First-principles data

Within r2SCAN+U, Sr$_{4}$CoRe$_{2}$O$_{12}$ (R$\bar{3}$m, rhombohedral) is found to have a magnetic moment of 0.00 μB/formula unit.
Na$_{3}$TlF$_{7}$ (Cm, monoclinic) was studied in r²SCAN, where its magnetic moment equals 1.00 μB/formula unit.
DyBiSe$_{3}$ (Pnma, orthorhombic) was studied in r2SCAN+rVV10 (remark: 4f moments left out), where its magnetic moment equals 0.00 μB/formula unit.
CdSb2S3I2 (C2/m) was studied in r2SCAN+rVV10, where its magnetic moment equals 0.00 μB/formula unit.